Q: What does r2SCAN give for LiCuLa<sub>2</sub>Si<sub>2</sub> (Amm2)?
A: The DOS near E<sub>F</sub> (about ±0.4 eV) is 0.272 states/eV per atom and the maximum zone-centre phonon frequency ω<sub>max</sub> of the modelled cell is 460.5 1/cm.

Task: estimate the r2SCAN result for Ir<sub>2</sub>VTaO<sub>8</sub> (Immm) (-0.5% biaxial strain in the (001) plane).
Answer: DOS near E<sub>F</sub> (about ±0.4 eV) 0.307 states/eV per atom, spin polarization ratio near the Fermi energy 24.52 %, largest on-site spin moment 1.050 μB, energy relative to the unstrained structure 1.197 meV/atom and mean in-plane stress σ<sub>∥</sub> (positive = tensile) -3.588 GPa

Task: estimate the HSE12s result for MoTaSi<sub>4</sub>C<sub>6</sub> (P3m1).
Answer: DOS near E<sub>F</sub> (about ±0.4 eV) 0.229 states/eV per atom

Q: What does rMS-RPBEl give for ordered MnFe<sub>2</sub>Sn<sub>0.5</sub>Si<sub>0.5</sub> (P4/nmm) (2 + 2 superlattice)?
A: The DOS near E<sub>F</sub> (about ±0.4 eV) is 0.709 states/eV per atom and the largest on-site spin moment is 2.765 μB.